First-principles data

Q: What does optB86b-vdW give for the thallium cadmium iodide Tl$_{4}$CdI$_{6}$ in P4/mnc?
A: The unit cell volume is 807.2 Å³ and the number of atoms in the cell is 22.

Task: estimate the GGA-PBEsol result for TiZnRh$_{2}$ intermetallic in P4/mmm.
Answer: volume of the unit cell 54.38 Å³ and number of formula units Z 1